r2SCAN meta-GGA predicts that Sr2Ag3In4Al intermetallic (P-4m2) has a V_zz(Sr) of 2.43 ×10²¹ V/m², an EFG asymmetry parameter η at the Sr site of 0.32, a size of the Sr NMR quadrupolar coupling C_Q of 17.9 MHz, a frequency of the uppermost Sr NQR line of 2.97 MHz, a V_zz(Al) of -0.99 ×10²¹ V/m² and an EFG asymmetry parameter η at the Al site of 0.00. r2SCAN+rVV10 predicts that RbTlMgI4 (P21/m) has a V_zz(Mg) of 0.29 ×10²¹ V/m², an EFG asymmetry parameter η at the Mg site of 0.47, a size of the Mg NMR quadrupolar coupling C_Q of 1.40 MHz and a frequency of the uppermost Mg NQR line of 0.403 MHz. r2SCAN meta-GGA predicts that RbWSbO6 (Ima2) has a V_zz(Sb) of -6.09 ×10²¹ V/m², an EFG asymmetry parameter η at the Sb site of 0.31, a size of the Sb NMR quadrupolar coupling C_Q of 80.0 MHz and a frequency of the uppermost Sb NQR line of 23.6 MHz. r2SCAN+rVV10 gives KCeTeBr2 (Cmcm) a V_zz(K) of -0.86 ×10²¹ V/m², an EFG asymmetry parameter η at the K site of 0.05, a size of the K NMR quadrupolar coupling C_Q of 1.26 MHz, a frequency of the uppermost K NQR line of 0.629 MHz, a V_zz(Te) of -12.8 ×10²¹ V/m² and an EFG asymmetry parameter η at the Te site of 0.13. r2SCAN meta-GGA gives MgZrRh intermetallic (P4/nmm) a V_zz(Mg) of 0.17 ×10²¹ V/m², an EFG asymmetry parameter η at the Mg site of 0.00, a size of the Mg NMR quadrupolar coupling C_Q of 0.801 MHz, a frequency of the uppermost Mg NQR line of 0.240 MHz, a V_zz(Zr) of 3.80 ×10²¹ V/m² and an EFG asymmetry parameter η at the Zr site of 0.00. r2SCAN+rVV10 predicts that cesium lanthanum copper sulfide (Cs2La4Cu4S9) (C2/m) has a V_zz(Cs) of 6.35 ×10²¹ V/m², an EFG asymmetry parameter η at the Cs site of 0.96, a size of the Cs NMR quadrupolar coupling C_Q of 0.526 MHz and a frequency of the uppermost Cs NQR line of 0.102 MHz. r2SCAN meta-GGA gives calcium palladium zinc antimonide (CaPd4ZnSb2) (R-3m) a V_zz(Ca) of -0.21 ×10²¹ V/m², an EFG asymmetry parameter η at the Ca site of 0.00, a size of the Ca NMR quadrupolar coupling C_Q of 0.211 MHz, a frequency of the uppermost Ca NQR line of 0.045 MHz, a V_zz(Zn) of -0.80 ×10²¹ V/m² and an EFG asymmetry parameter η at the Zn site of 0.00. r2SCAN meta-GGA gives Sr2ZnIn intermetallic (P4/mmm) a V_zz(Sr) of -3.03 ×10²¹ V/m², an EFG asymmetry parameter η at the Sr site of 0.42, a size of the Sr NMR quadrupolar coupling C_Q of 22.4 MHz, a frequency of the uppermost Sr NQR line of 3.68 MHz, a V_zz(Zn) of -1.09 ×10²¹ V/m² and an EFG asymmetry parameter η at the Zn site of 0.00. r2SCAN meta-GGA predicts that Ca2Ag2Sn (P4/mbm) has a V_zz(Ca) of 1.24 ×10²¹ V/m², an EFG asymmetry parameter η at the Ca site of 0.55, a size of the Ca NMR quadrupolar coupling C_Q of 1.23 MHz, a frequency of the uppermost Ca NQR line of 0.254 MHz, a V_zz(Ag) of 9.63 ×10²¹ V/m² and an EFG asymmetry parameter η at the Ag site of 0.06. r2SCAN meta-GGA predicts that zirconium iron antimonide (Zr5FeSb2) (I4/mcm) has a V_zz(Fe) of 1.80 ×10²¹ V/m², an EFG asymmetry parameter η at the Fe site of 0.00, a V_zz(Sb) of 12.5 ×10²¹ V/m², an EFG asymmetry parameter η at the Sb site of 0.97, a size of the Sb NMR quadrupolar coupling C_Q of 164 MHz and a frequency of the uppermost Sb NQR line of 43.6 MHz. r2SCAN meta-GGA gives strontium scandium tin oxide (Sr2ScSnO6) (Fm-3m) a V_zz(Sr) of 0.00 ×10²¹ V/m², a V_zz(Sc) of 0.00 ×10²¹ V/m², a V_zz(Sn) of 0.00 ×10²¹ V/m², a V_zz(O) of 1.25 ×10²¹ V/m², an EFG asymmetry parameter η at the O site of 0.00 and a size of the O NMR quadrupolar coupling C_Q of 0.773 MHz. r2SCAN meta-GGA predicts that Cu3SeCl2 (Cc) has a V_zz(Se) of 11.3 ×10²¹ V/m² and an EFG asymmetry parameter η at the Se site of 0.33. r2SCAN meta-GGA gives ScZr3Fe intermetallic (Pnma) a V_zz(Sc) of -1.38 ×10²¹ V/m², an EFG asymmetry parameter η at the Sc site of 0.74, a size of the Sc NMR quadrupolar coupling C_Q of 7.32 MHz, a frequency of the uppermost Sc NQR line of 1.48 MHz, a V_zz(Fe) of 1.92 ×10²¹ V/m² and an EFG asymmetry parameter η at the Fe site of 0.91. r2SCAN meta-GGA gives ThIr2Zn2 (P4/mmm) a V_zz(Th) of 40.3 ×10²¹ V/m², an EFG asymmetry parameter η at the Th site of 0.00, a size of the Th NMR quadrupolar coupling C_Q of 3028 MHz, a frequency of the uppermost Th NQR line of 908 MHz, a V_zz(Zn) of 11.1 ×10²¹ V/m² and an EFG asymmetry parameter η at the Zn site of 0.41. r2SCAN+U+rVV10 gives cesium manganese bromide (Cs2MnBr5) (P4/mmm) a V_zz(Cs) of 7.05 ×10²¹ V/m², an EFG asymmetry parameter η at the Cs site of 0.00, a size of the Cs NMR quadrupolar coupling C_Q of 0.585 MHz, a frequency of the uppermost Cs NQR line of 0.125 MHz, a V_zz(Mn) of -1.39 ×10²¹ V/m² and an EFG asymmetry parameter η at the Mn site of 0.00. r2SCAN meta-GGA gives thallium copper rhodium fluoride (Tl2CuRhF6) (Fm-3m) a V_zz(Tl) of 0.00 ×10²¹ V/m², a V_zz(Cu) of 0.00 ×10²¹ V/m², a V_zz(Rh) of 0.00 ×10²¹ V/m², a V_zz(F) of 15.5 ×10²¹ V/m² and an EFG asymmetry parameter η at the F site of 0.00. r2SCAN+rVV10 gives cesium scandium neptunium selenide (Cs3Sc2NpSe6) (C2/m) a V_zz(Sc) of 0.34 ×10²¹ V/m², an EFG asymmetry parameter η at the Sc site of 0.26, a size of the Sc NMR quadrupolar coupling C_Q of 1.82 MHz and a frequency of the uppermost Sc NQR line of 0.387 MHz. r2SCAN meta-GGA gives SrAcPt2 intermetallic (Amm2) a V_zz(Sr) of -1.45 ×10²¹ V/m², an EFG asymmetry parameter η at the Sr site of 0.35, a size of the Sr NMR quadrupolar coupling C_Q of 10.7 MHz, a frequency of the uppermost Sr NQR line of 1.77 MHz, a V_zz(Ac) of 5.08 ×10²¹ V/m² and an EFG asymmetry parameter η at the Ac site of 0.84. r2SCAN meta-GGA predicts that α-quartz-type GaAsO4 (P3121) has a V_zz(Ga) of -2.13 ×10²¹ V/m², an EFG asymmetry parameter η at the Ga site of 0.84, a size of the Ga NMR quadrupolar coupling C_Q of 8.83 MHz, a frequency of the uppermost Ga NQR line of 4.91 MHz, a V_zz(As) of -1.08 ×10²¹ V/m² and an EFG asymmetry parameter η at the As site of 0.70. r2SCAN meta-GGA predicts that Hf5C4O (C2/m) has a V_zz(O) of 0.76 ×10²¹ V/m², an EFG asymmetry parameter η at the O site of 0.41, a size of the O NMR quadrupolar coupling C_Q of 0.473 MHz and a frequency of the uppermost O NQR line of 0.138 MHz. r2SCAN meta-GGA predicts that SrLaAg4 (Immm) has a V_zz(Sr) of -1.66 ×10²¹ V/m², an EFG asymmetry parameter η at the Sr site of 0.84, a size of the Sr NMR quadrupolar coupling C_Q of 12.3 MHz, a frequency of the uppermost Sr NQR line of 1.92 MHz, a V_zz(La) of -4.20 ×10²¹ V/m² and an EFG asymmetry parameter η at the La site of 0.06. r2SCAN meta-GGA predicts that TiSnSe (P4/nmm) has a V_zz(Ti) of -5.06 ×10²¹ V/m², an EFG asymmetry parameter η at the Ti site of 0.00, a size of the Ti NMR quadrupolar coupling C_Q of 30.2 MHz, a frequency of the uppermost Ti NQR line of 6.48 MHz, a V_zz(Sn) of -12.8 ×10²¹ V/m² and an EFG asymmetry parameter η at the Sn site of 0.00. r2SCAN meta-GGA predicts that Sc3Ni2Zn9 (Immm) has a V_zz(Ni) of 1.66 ×10²¹ V/m², an EFG asymmetry parameter η at the Ni site of 0.11, a size of the Ni NMR quadrupolar coupling C_Q of 6.49 MHz and a frequency of the uppermost Ni NQR line of 3.25 MHz. r2SCAN meta-GGA gives lanthanum titanium rhodium germanide (La2TiRh3Ge4) (P-4m2) a V_zz(La) of 3.62 ×10²¹ V/m², an EFG asymmetry parameter η at the La site of 0.50, a size of the La NMR quadrupolar coupling C_Q of 18.0 MHz, a frequency of the uppermost La NQR line of 3.77 MHz, a V_zz(Ti) of 1.53 ×10²¹ V/m² and an EFG asymmetry parameter η at the Ti site of 0.00. r2SCAN+U predicts that sodium cobalt oxide (Na5CoO4) (Pbca) has a V_zz(Co) of 17.4 ×10²¹ V/m², an EFG asymmetry parameter η at the Co site of 0.27, a size of the Co NMR quadrupolar coupling C_Q of 177 MHz and a frequency of the uppermost Co NQR line of 37.6 MHz. r2SCAN meta-GGA predicts that barium nickel silver nitride (Ba2NiAgN) (P4/mmm) has a V_zz(Ba) of -24.3 ×10²¹ V/m², an EFG asymmetry parameter η at the Ba site of 0.62, a size of the Ba NMR quadrupolar coupling C_Q of 139 MHz, a frequency of the uppermost Ba NQR line of 73.7 MHz, a V_zz(Ni) of -2.17 ×10²¹ V/m² and an EFG asymmetry parameter η at the Ni site of 0.00. r2SCAN+rVV10 predicts that thallium manganese sulfide (TlMn3S6) (P-3m1) has a V_zz(Tl) of 16.6 ×10²¹ V/m² and an EFG asymmetry parameter η at the Tl site of 0.00. r2SCAN meta-GGA gives La2Pt3Zn4In intermetallic (P-4m2) a V_zz(La) of 5.37 ×10²¹ V/m², an EFG asymmetry parameter η at the La site of 0.07, a size of the La NMR quadrupolar coupling C_Q of 26.7 MHz, a frequency of the uppermost La NQR line of 5.73 MHz, a V_zz(In) of -5.74 ×10²¹ V/m² and an EFG asymmetry parameter η at the In site of 0.00. r2SCAN meta-GGA predicts that MgPdZnIn intermetallic (Pmmm) has a V_zz(Mg) of 0.56 ×10²¹ V/m², an EFG asymmetry parameter η at the Mg site of 0.05, a size of the Mg NMR quadrupolar coupling C_Q of 2.67 MHz, a frequency of the uppermost Mg NQR line of 0.801 MHz, a V_zz(Pd) of 1.98 ×10²¹ V/m² and an EFG asymmetry parameter η at the Pd site of 0.11. r2SCAN+rVV10 predicts that AgTe2S (Cm) has a V_zz(Ag) of 4.86 ×10²¹ V/m², an EFG asymmetry parameter η at the Ag site of 0.11, a V_zz(S) of 11.3 ×10²¹ V/m², an EFG asymmetry parameter η at the S site of 0.14, a size of the S NMR quadrupolar coupling C_Q of 18.9 MHz and a frequency of the uppermost S NQR line of 9.50 MHz. r2SCAN meta-GGA gives Zn12Al17 (I-43m) a V_zz(Zn) of 0.83 ×10²¹ V/m², an EFG asymmetry parameter η at the Zn site of 0.38, a size of the Zn NMR quadrupolar coupling C_Q of 2.46 MHz and a frequency of the uppermost Zn NQR line of 0.719 MHz. r2SCAN meta-GGA gives Sc4MgC2Te (P-6m2) a V_zz(Te) of 1.82 ×10²¹ V/m² and an EFG asymmetry parameter η at the Te site of 0.00.